{"compound": "alpha-Ta", "method": "DFT (PBEsol)", "elastic constant C44 [GPa]": 78.98, "Drude plasma energy (mean over directions) [eV]": 9.101, "resistivity times mean free path, ρλ (mean over directions) [10⁻¹⁶ Ω m²]": 4.130, "Poisson's ratio (Hill average)": 0.346, "longitudinal speed of sound in a polycrystal [km/s]": 4.225, "transverse speed of sound in a polycrystal [km/s]": 2.047, "experimental value": "C44 = 81.8 GPa (bcc, single crystal, 300 K, adiabatic), plasma energy = 6.2 eV, Poisson's ratio = 0.35 (body-centered cubic), longitudinal speed of sound = 4162 m/s (isotropic, derived from tabulated elastic moduli), transverse speed of sound = 2036 m/s (293 K)"}
{"compound": "tetragonal KScOF2", "space_group": "P4/mmm", "system": "temperature: 300", "method": "self-consistent phonons (a learned potential corrected by PBEsol, on DFT's structure as the potential relaxed it when warm)", "lowest static frequency in the superlattice at 300 K by SCPH in a potential corrected to PBEsol [cm⁻¹]": 56, "static frequency of the softest mode that doubles the cell at 300 K by SCPH in a potential corrected to PBEsol [cm⁻¹]": 56, "static frequency of the lowest optical mode at Γ at 300 K by SCPH in a potential corrected to PBEsol [cm⁻¹]": 121, "static frequency of the lowest optical mode at Γ, if it's polar, at 300 K by SCPH in a potential corrected to PBEsol [cm⁻¹]": 121, "anharmonicity σ at 300 K by SCPH in a potential corrected to PBEsol": 0.25, "volume at 300 K by SCPH in a potential corrected to PBEsol [Å³ per atom]": 14.20}
{"compound": "Hg3SnF6", "space_group": "R-3", "method": "r2SCAN+rVV10", "density [g/cm³]": 8.10, "energy above competing phases [meV/atom]": 6, "cohesive energy [eV/atom]": 3.04}
{"compound": "trigonal BeCl2", "space_group": "P3121", "method": "GW (G₀W₀@PBE)", "theoretical band gap [eV]": 9.31}
{"compound": "LaScAl2", "space_group": "P4/mmm", "method": "DFT (r2SCAN)", "theoretical band gap [eV]": 0.00}
{"compound": "trigonal Zn(IO3)(NO3)", "space_group": "P3", "method": "r2SCAN+rVV10", "volume [Å³ per atom]": 12.7}
{"compound": "Cs2AgCoF6", "space_group": "Fm-3m", "method": "DFT (r2SCAN)", "largest atomic moment [μB]": 3.04, "magnetisation [T]": 0.00, "lead of parallel spins over the best other order [meV per magnetic atom]": -10.7}
{"compound": "tetragonal Cd2ZnSeTe2", "space_group": "I-4m2", "method": "DFT (PBE)", "mean electron mass [electron masses]": 0.06}